Calculated properties

| Compound | Symmetry | Case | Method | Remark | Result |
|---|---|---|---|---|---|
| Sn4As3 | R-3m | - | r2SCAN+rVV10 | - | bulk elastic modulus 55 GPa |
| AsSeCl | P3m1 | - | HSE03 | - | theoretical bandgap 1.61 eV |
| ordered Rb1.5K0.5S | P-4m2 | P-on-S substitution, 1 in 8 | PBEsol+D3 | - | total magnetization of the cell 1 μ_B; maximum local spin moment 0.733 μ_B |
| MnW(PO4)2 | P21/m | - | r2SCAN+U | - | a-axis hole mass mh,a 3.4 m_0; hole effective mass along [010] 5.5 m_0; hole effective mass mh* normal to the (001) plane 37 m_0 |
| SmFeGe2O7 | P21/c | - | r2SCAN+U | - | B/G 2.43; longitudinal sound velocity 6.23 km/s; vt 3.21 km/s; average sound speed v_avg 3.60 km/s; Debye temp. 463 K; theoretical minimum κL 1.3 W/m-K |
| NbCoNiPt | Pmmm | - | DFT-r2SCAN | The state that began with all its spins parallel has lost its moments, and lies 31 meV per spin above this order in r2SCAN, which is far less than parallel spins do in the model. So its spins don't follow the model, and none of these values can be relied on | Curie-Weiss temperature θCW -477 K |
| Sc6CoGa5 | Cmmm | - | DFT-r2SCAN | - | cobalt electric field gradient (Vzz) -0.32 ×10²¹ V/m²; electric field gradient asymmetry η at the cobalt nucleus 0.13; absolute value of eQV_zz/h at the cobalt nucleus 3.27 MHz; highest Co NQR frequency 0.700 MHz |
| Rb2Sr2(CO3)3 | I213 | - | DFT-r2SCAN | - | rubidium phonon band centre 85 cm⁻¹; strontium phonon band centre 133 cm⁻¹; carbon phonon band centre 1006 cm⁻¹; oxygen phonon band centre 472 cm⁻¹ |
| ordered Na0.5Li0.5TlI2 | P2/m | - | DFT-HSE06 | - | theoretical lowest direct bandgap 3.42 eV; theoretical E_gap with SO coupling 2.50 eV; theoretical smallest direct gap including spin–orbit coupling (SOC) 3.06 eV |
| Ca2CoSi | R3m | - | r2SCAN+rVV10 | - | D_calc 2.71 g/cm³ |
| Zr3N2 | R-3c | (11-23)-oriented surface | r2SCAN+rVV10 | - | WF 3.70 eV |
| Ta2Si/Si (100) interface, with Hf segregation | - | - | DFT-r2SCAN | - | interface energy E_int 1.16 J/m² |